{"compound": "Ca4As3", "space_group": "#55", "system": "phosphorus-for-arsenic substitution, Wyckoff 8i, x = 0.16, y = 0.18, z = 0.23, growth conditions giving the defect its lowest formation energy", "method": "r2SCAN+rVV10 with HSE06 band edges", "remark": "further charges may be stable", "formation energy (E_F = E_g/2) [eV]": -0.02}
{"compound": "stannite Cu2ZnSiS4", "space_group": "#121", "system": "phosphorus-for-silicon substitution, in the growth environment that most promotes this defect", "method": "r2SCAN with HSE06 band edges", "formation energy (E_F = E_g/2) [eV]": 1.47}
{"compound": "Bi4In2S9", "space_group": "#165", "system": "hydrogen interstitial defect, in the growth environment that most promotes this defect", "method": "r2SCAN+rVV10 with HSE06 band edges", "formation energy (E_F = E_g/2) [eV]": 0.82}
{"compound": "zinc-blende MgS", "system": "lithium interstitial defect, in the growth environment that most promotes this defect", "method": "r2SCAN with HSE06 band edges", "formation energy (E_F = E_g/2) [eV]": -0.54}
{"compound": "BaSi7P10", "space_group": "#1", "system": "potassium-for-barium substitution, in the growth environment that most promotes this defect", "method": "r2SCAN with HSE06 band edges", "remark": "further charges may be stable", "formation energy (E_F = E_g/2) [eV]": 0.53}
{"compound": "cubic antiperovskite Ca3GeO", "space_group": "Pm-3m", "system": "Fe on Ca's site, in the growth that favours it most", "method": "r2SCAN with HSE06 band edges", "formation energy (E_F = E_g/2) [eV]": 2.42}
{"compound": "cubic GaN", "system": "gallium antisite on the nitrogen site, in the growth environment that most promotes this defect", "method": "r2SCAN with HSE06 band edges", "remark": "further charges may be stable", "formation energy (E_F = E_g/2) [eV]": 5.83}
{"compound": "CdSnF6", "space_group": "#148", "system": "oxygen-for-fluorine substitution, in the growth environment that most promotes this defect", "method": "r2SCAN with HSE06 band edges", "formation energy (E_F = E_g/2) [eV]": 2.19}
{"compound": "titanite-type CaAlSiO4F", "system": "vacant silicon site, in the growth environment that most promotes this defect", "method": "r2SCAN with HSE06 band edges", "formation energy (E_F = E_g/2) [eV]": 5.63}
{"compound": "La3CuO2S3", "space_group": "#62", "system": "nitrogen-for-oxygen substitution, Wyckoff position 4c at (0.23, 0.25, 0.99), growth conditions giving the defect its lowest formation energy", "method": "r2SCAN with HSE06 band edges", "remark": "further charges may be stable", "formation energy (E_F = E_g/2) [eV]": 2.10}
{"compound": "beta-Si3N4", "system": "zinc-for-silicon substitution, in the growth environment that most promotes this defect", "method": "r2SCAN with HSE06 band edges", "remark": "further charges may be stable", "formation energy (E_F = E_g/2) [eV]": 1.90}
{"compound": "Cd2ZnS3", "space_group": "Imm2", "system": "In on Cd's site, in the growth that favours it most", "method": "r2SCAN with HSE06 band edges", "formation energy (E_F = E_g/2) [eV]": -0.47}
{"compound": "BaYCuTe3", "space_group": "Cmcm", "system": "K on Ba's site, in the growth that favours it most", "method": "r2SCAN+rVV10 with HSE06 band edges", "formation energy (E_F = E_g/2) [eV]": -0.21}
{"compound": "monoclinic Ga2O3", "system": "phosphorus-for-gallium substitution, Wyckoff 4i, x = 0.09, y = 0, z = 0.29, growth conditions giving the defect its lowest formation energy", "method": "r2SCAN with HSE06 band edges", "remark": "further charges may be stable", "formation energy (E_F = E_g/2) [eV]": -1.57}
{"compound": "half-Heusler ScAuSn", "system": "vacant tin site, in the growth environment that most promotes this defect", "method": "r2SCAN with HSE06 band edges", "formation energy (E_F = E_g/2) [eV]": 2.87}
{"compound": "pyrite-type CdS2", "system": "oxygen-for-sulfur substitution, in the growth environment that most promotes this defect", "method": "r2SCAN with HSE06 band edges", "remark": "further charges may be stable", "formation energy (E_F = E_g/2) [eV]": 1.50}
{"compound": "Ba2TmNbO6", "space_group": "#225", "system": "nitrogen-for-oxygen substitution, in the growth environment that most promotes this defect", "method": "r2SCAN with HSE06 band edges", "remark": "further charges may be stable", "formation energy (E_F = E_g/2) [eV]": 1.58}
{"compound": "wurtzite AlN", "space_group": "P63mc", "system": "Si on Al's site, in the growth that favours it most", "method": "r2SCAN with HSE06 band edges", "remark": "further charges may be stable", "formation energy (E_F = E_g/2) [eV]": -0.29}
{"compound": "Cu2ZnSnSe3S", "space_group": "#1", "system": "fluorine-for-selenium substitution, under growth conditions most conducive to the defect, on the 1a site at (0.16, 0.64, 0.78)", "method": "r2SCAN with HSE06 band edges", "remark": "further charges may be stable", "formation energy (E_F = E_g/2) [eV]": 1.27}
{"compound": "CdZn2Te3", "space_group": "#9", "system": "zinc self-interstitial, in the growth environment that most promotes this defect", "method": "r2SCAN+rVV10 with HSE06 band edges", "formation energy (E_F = E_g/2) [eV]": 1.94}
{"compound": "CoAsS", "space_group": "#31", "system": "nitrogen-for-sulfur substitution, in the growth environment that most promotes this defect", "method": "r2SCAN with HSE06 band edges", "formation energy (E_F = E_g/2) [eV]": 2.41}
{"compound": "Cu3In2GaSe6", "space_group": "#5", "system": "nickel-for-copper substitution, Wyckoff position 4c at (0.17, 0.5, 0.33), growth conditions giving the defect its lowest formation energy", "method": "r2SCAN with HSE06 band edges", "formation energy (E_F = E_g/2) [eV]": 0.28}
{"compound": "calcite-type ScBO3", "system": "vacant oxygen site, in the growth environment that most promotes this defect", "method": "r2SCAN with HSE06 band edges", "formation energy (E_F = E_g/2) [eV]": 1.58}
{"compound": "Ta4Co5As5", "space_group": "#82", "system": "vacant arsenic site, Wyckoff position 2c at (0, 0.5, 0.25), growth conditions giving the defect its lowest formation energy", "method": "r2SCAN with HSE06 band edges", "remark": "further charges may be stable", "formation energy (E_F = E_g/2) [eV]": 4.16}